{"compound": "V2O3(SO4)2", "space_group": "P2_1/c", "method": "r²SCAN", "hole mass (along c) [m_e]": 4.0, "hole mass (along b) [m_e]": 17}